Q: What does DFT (r2SCAN) give for Sr3Ca3CuNi4O15 in P1?
A: The unit-cell volume (26 atoms) is 308.6 Å³.

Q: What does r²SCAN+D3(BJ) give for trigonal Sb$_2$Te$_3$ in P-3m1, no. 164?
A: The unit-cell volume is 166.6 Å³, the number of formula units Z is 1 and the volume per atom is 33.32 Å³.

Task: estimate the DFT (PBEsol) result for orthorhombic Hf$_3$O$_8$Si in Pmm2, no. 25.
Answer: unit-cell volume 126.8 Å³ and number of atoms in the cell 12

Q: What does PET-MAD-S 1.6 (machine-learned potential) give for tetragonal CuMoRh$_2$ in I4/mmm, no. 139?
A: The unit-cell volume is 109.2 Å³ and the number of atoms in the cell is 8.

Task: estimate the DFT (r2SCAN) result for trigonal AgAuPd$_2$Sn$_4$ in P-3m1, no. 164.
Answer: unit-cell volume 171.4 Å³ and number of formula units Z 1

Task: estimate the PET-MAD-S 1.6 (machine-learned potential) result for LiCu2BiS4 in I-42m.
Answer: unit-cell volume 335.8 Å³ and number of formula units Z 2

Q: What does PET-OMat-S (machine-learned potential) give for tetragonal GaIn$_2$N$_4$Sc in P-42m, no. 111?
A: The unit-cell volume is 116.8 Å³ and the number of formula units Z is 1.

Q: What does DFT (PBE) give for L11 PtCu in R-3m?
A: The unit-cell volume (hexagonal axes, Z = 3) is 83.59 Å³.